First-principles data

Crystal  Symmetry  Functional  Result
orthorhombic Fe₅As₄  Imm2  r2SCAN  cell volume (18 atoms) 263.9 Å³
Sn3GeO4  I4mm  rVV10  cell volume 285.5 Å³; number of atoms in the cell 16
tetragonal EuCo₂GeSi  I4mm  r2SCAN  cell volume 158.6 Å³; number of atoms in the cell 10
rhombohedral InGaPSb  R3m  PET-OMat-S (machine-learned potential)  cell volume (hexagonal axes) 679.6 Å³; number of formula units Z 6
YNi4Sn  Cmmm  r2SCAN  cell volume (12 atoms) 180.0 Å³
Na2Ga2SeTe3  C2  LDA  cell volume 476.6 Å³; number of formula units Z 2
MoRh2Al5  Cm  r2SCAN  cell volume 231.5 Å³; number of atoms in the cell 16; volume per atom 14.47 Å³
monoclinic HfPtSSe₃  Cm  HSE06+D3  cell volume 271.8 Å³; number of formula units Z 2; volume per atom 22.65 Å³